First-principles data

Compound, Space group, Functional, Result
ternary skutterudite Rh2Ge3Se3, -, r²SCAN+rVV10, "conventional cell volume (hexagonal axes, 96 atoms) 1881 Å³"
Ag3PSe4, "Pmn2_1, orthorhombic", r²SCAN+rVV10, conventional cell volume (Z = 2) 380.2 Å³
Zn2InAl3O8, Cm, SevenNet-0 (machine-learned potential), conventional cell volume (28 atoms) 303.3 Å³
Mg4MnPt, "C222, orthorhombic", GGA-PBE, conventional cell volume 700.6 Å³; number of formula units Z 6
K2CrO4, Pnma, PBE+U, conventional cell volume 498.4 Å³; number of formula units Z 4
CaLaAu2As2, "P-3m1, trigonal", LDA, conventional cell volume 132.1 Å³; number of atoms in the cell 6
In2Al4AsP3Sb2, "C2, monoclinic", r²SCAN+D4, conventional cell volume (Z = 2) 599.9 Å³; volume per atom 24.99 Å³
AuAg, "R-3m, rhombohedral", EAM (force field), conventional cell volume (hexagonal axes) 100.6 Å³; number of formula units Z 3
rhombohedral chromium(III) chloride, -, LDA, conventional cell volume (hexagonal axes) 478.9 Å³; number of atoms in the cell 24
Hf2TeOH2Br2, "Pm, monoclinic", r²SCAN+D3(BJ), conventional cell volume 153.5 Å³; number of atoms in the cell 8; volume per atom 19.19 Å³
Ca3Pt7Zn2, "R-3m, rhombohedral", r²SCAN, conventional cell volume (hexagonal axes) 653.0 Å³; number of atoms in the cell 36
cubic Laves phase YCo2, Fd-3m, r²SCAN, conventional cell volume 369.1 Å³; number of atoms in the cell 24
SnGeAs2, "I-42d, tetragonal", GGA-PBEsol, conventional cell volume 383.1 Å³; number of formula units Z 4
CoHfO3, "R3c, rhombohedral", MACE-MPA-0 (machine-learned potential), conventional cell volume (hexagonal axes) 356.9 Å³; number of atoms in the cell 30; volume per atom 11.90 Å³
indium bismuthide, "F-43m, cubic", GGA-PBEsol, conventional cell volume 303.8 Å³; number of atoms in the cell 8; volume per atom 37.97 Å³
BaLa3SbSi3O13, "P2_1, monoclinic", r²SCAN, conventional cell volume 618.7 Å³; number of formula units Z 2